{"formula": "K2ReH9", "sg": "P-62m, #189", "xc": "r2SCAN shifted to the HSE06 gap", "zero-frequency electronic refractive index": 1.71, "ion-clamped dielectric constant": 2.92, "refractive index at 589 nm": 1.74, "long-wavelength birefringence": 0.006, "optical birefringence at 589 nm": 0.006, "Abbe value": 40}
{"formula": "MoO(P2O7)", "sg": "P21/c", "xc": "r2SCAN shifted to the HSE06 gap", "zero-frequency electronic refractive index": 1.84, "ion-clamped dielectric constant": 3.37, "refractive index at 589 nm": 1.92, "long-wavelength birefringence": 0.117, "optical birefringence at 589 nm": 0.169, "Abbe value": 12}
{"formula": "CsVP2O7", "sg": "P2_1/c, #14", "xc": "r2SCAN+U shifted to the HSE06 gap", "zero-frequency electronic refractive index": 1.68, "ion-clamped dielectric constant": 2.82, "refractive index at 589 nm": 1.70, "long-wavelength birefringence": 0.048, "optical birefringence at 589 nm": 0.056, "Abbe value": 32}
{"formula": "Li3UTe4", "sg": "P2/c, #13", "xc": "r2SCAN+rVV10 shifted to the HSE06 gap", "zero-frequency electronic refractive index": 3.31, "ion-clamped dielectric constant": 11.0, "refractive index at 589 nm": 2.73, "long-wavelength birefringence": 0.267, "optical birefringence at 589 nm": 0.246, "threshold energy for direct absorption of 1 per micrometer [eV]": 0.91}
{"formula": "NaPTeO5", "sg": "P-1, #2", "xc": "r2SCAN shifted to the HSE06 gap", "zero-frequency electronic refractive index": 1.82, "ion-clamped dielectric constant": 3.31, "refractive index at 589 nm": 1.85, "long-wavelength birefringence": 0.152, "optical birefringence at 589 nm": 0.169, "Abbe value": 34}
{"formula": "C14H16N6O4", "sg": "P21", "xc": "r2SCAN+rVV10 shifted to the HSE06 gap", "zero-frequency electronic refractive index": 1.70, "ion-clamped dielectric constant": 2.88, "refractive index at 589 nm": 1.73, "long-wavelength birefringence": 0.178, "optical birefringence at 589 nm": 0.195, "Abbe value": 33}
{"formula": "Rb3K2InBr6", "sg": "C2/m, #12", "xc": "r2SCAN+rVV10 shifted to the HSE06 gap", "zero-frequency electronic refractive index": 1.73, "ion-clamped dielectric constant": 2.98, "refractive index at 589 nm": 1.77, "long-wavelength birefringence": 0.006, "optical birefringence at 589 nm": 0.005, "Abbe value": 22}
{"formula": "MgCd4Te5", "sg": "I-4m2", "xc": "r2SCAN+rVV10 shifted to the HSE06 gap", "zero-frequency electronic refractive index": 2.59, "ion-clamped dielectric constant": 6.69, "refractive index at 589 nm": 2.93, "long-wavelength birefringence": 0.002, "optical birefringence at 589 nm": 0.004, "threshold energy for direct absorption of 1 per micrometer [eV]": 1.89}